Calculated properties

CaAgAu3 (Cmcm) / r2SCAN / unscreened intraband plasma energy 4.65 eV / lowest of the three principal unscreened plasma energies 4.46 eV / −Re(ε)/Im(ε) at a wavelength of 633 nm 0.89 / solar absorptance of an opaque sample 34 % / visible light transmittance of a 10 nm film 38 % / energy width ΔE of the hyperbolic window 0.00 eV
K3Sr2IrO6 (C2/m) / r2SCAN / hole effective mass along the b axis 11 m₀ / effective mass of holes at 13° to the bc-plane normal 18 m₀
HgBeSe$_{2}$ (I-42d, No. 122) / HSE06 + spin-orbit coupling / intrinsic conductivity normalised by the relaxation time τ at 900 K 7.7e-05 ×10¹⁸ per Ω m s
KV$_{4}$O$_{10}$ (Cmcm, No. 63) / vdW-DF3-opt2 / magnetic moment 0.00 μB/atom
rhombohedral tetraaluminium tricarbide, [1-100], [11-20] shear strain component = +1.2% / PBEsol / direction-averaged hole mass m$_{h}$ (harmonic mean) 0.744 m₀ / energy difference ΔE with respect to the unstrained lattice 0.540 meV/atom / τ 1.261 GPa
C$_{18}$H$_{12}$N$_{2}$NiO$_{4}$ (C2/m, No. 12) / r2SCAN+rVV10 shifted to the HSE06 gap / n(589 nm) at 12° from the a axis 1.62 / refractive index at 589 nm for light polarized along b 1.83 / refractive index at 589 nm at 13° to the c axis 1.93
Cs2ZnSiO4 (Cmc21) / HSE06 / computed direct gap E$_{g}$^dir 5.24 eV / computed SOC-corrected band gap 5.18 eV
barium zinc divanadate (P2$_{1}$/c, No. 14) / r2SCAN / average energy of the polar longitudinal-optic modes 39 meV
rhombohedral nickel subselenide (R32, No. 155) / r2SCAN / square root of the per-axis mean-square displacement (MSD) of Ni at 0 K 0.042 Å / square root of the per-axis mean-square displacement (MSD) of Se at 0 K 0.037 Å
Y$_{2}$Pd$_{12}$Ga$_{7}$ (P-3, No. 147) / r2SCAN / Y-site V$_{zz}$ -3.34 ×10²¹ V/m² / η$_{Q}$(Y) 0.00
antimony trichloride difluoride (I4, No. 79) / r2SCAN+rVV10 / E above hull 5 meV/atom / cohesive energy (E$_{coh}$) 2.96 eV/atom / density ρ 3.07 g cm⁻³ / heat of formation with spin-orbit effects included -1.533 eV/atom
Sr$_{3}$InP (C2/m, No. 12) / r2SCAN+rVV10 / elastic constant C$_{46}$ 3.0 GPa